r²SCAN predicts that SSe4Zn5 (I-4) has a magnetic moment of 0.00 μB/formula unit. r²SCAN predicts that CuGe6H3Pr2 (C2/m) (remark: 4f moments left out) has a magnetic moment of 0.31 μB/formula unit.